First-principles data

r2SCAN and r2SCAN+rVV10 gives CaNb2F12 [C2] a n for E ∥ (θ = 21° from z, φ = 0° from x) of 1.500, a refractive index for light polarized along the b axis of 1.506 and a n for E ∥ (θ = 69° from z, φ = 180° from x) of 1.507.
r2SCAN predicts that O7Sc3Ta [C222_1] has a refractive index na (E ∥ a) of 2.177, a refractive index for light polarized along the b axis of 2.196 and a n (E ∥ c) of 2.122.
r2SCAN and r2SCAN+rVV10 predicts that Cd2Zn2Te3Se [C2] has a n for E ∥ (θ = 85° from z, φ = 180° from x) of 2.713, a n for E ∥ (θ = 5° from z, φ = 0° from x) of 2.741 and a refractive index for light polarized along the b axis of 2.741.
r2SCAN gives GeRuSe [Pmn2_1] a refractive index na (E ∥ a) of 4.058, a refractive index for light polarized along the b axis of 4.408 and a n (E ∥ c) of 4.694.
r2SCAN gives LaScMoO6 [P312] an ordinary index of refraction no (E ⊥ c) of 2.230 and a n (E ∥ c) of 2.079.
r2SCAN predicts that NO6Ta3 [Cm] has a n for E ∥ (θ = 23° from z, φ = 0° from x) of 2.273, a refractive index for light polarized along the b axis of 2.282 and a n for E ∥ (θ = 67° from z, φ = 180° from x) of 2.284.
r2SCAN predicts that Ba3O4Sn [Pmn2_1] has a refractive index na (E ∥ a) of 2.228, a refractive index for light polarized along the b axis of 2.093 and a n (E ∥ c) of 2.092.
r2SCAN predicts that langasite-type Al3O14Si2Sr3Ta has an ordinary index of refraction no (E ⊥ c) of 1.734 and a n (E ∥ c) of 1.762.
r2SCAN gives InMg2N4V [Pmn2_1] a refractive index na (E ∥ a) of 2.520, a refractive index for light polarized along the b axis of 2.247 and a n (E ∥ c) of 2.454.
r2SCAN predicts that ferroelectric orthorhombic HfO2 has a refractive index na (E ∥ a) of 2.149, a refractive index for light polarized along the b axis of 2.201 and a n (E ∥ c) of 2.154. When HfO2 (phase not stated) is measured, the refractive index is 2.08 (at 600 nm, 298 K).
r2SCAN gives O9Pb3Ti2Zr [Cm] a n for E ∥ (θ = 76° from z, φ = 0° from x) of 2.395, a n for E ∥ (θ = 14° from z, φ = 180° from x) of 2.464 and a refractive index for light polarized along the b axis of 2.465.
r2SCAN and r2SCAN+rVV10 gives TeZn [P6_422] an ordinary index of refraction no (E ⊥ c) of 3.166 and a n (E ∥ c) of 3.545. When TeZn (F-43m) is measured, the refractive index is 2.79 (at 1064 nm). When TeZn (cubic, F-43m) is measured, the refractive index is 2.99 (at 633 nm).
r2SCAN predicts that chalcopyrite As2BeSi has an ordinary index of refraction no (E ⊥ c) of 3.099 and a n (E ∥ c) of 3.115.
r2SCAN gives As12Sn3Sr14 [R3] an ordinary index of refraction no (E ⊥ c) of 3.088 and a n (E ∥ c) of 3.050.
r2SCAN predicts that melilite-type O7Si2Sr2Zn has an ordinary index of refraction no (E ⊥ c) of 1.687 and a n (E ∥ c) of 1.677.
r2SCAN predicts that Ag2CdSe3SiTe [Cm] has a refractive index for light polarized along the b axis of 2.747, a n for E ∥ (θ = 49° from z, φ = 180° from x) of 2.765 and a n for E ∥ (θ = 41° from z, φ = 0° from x) of 2.833.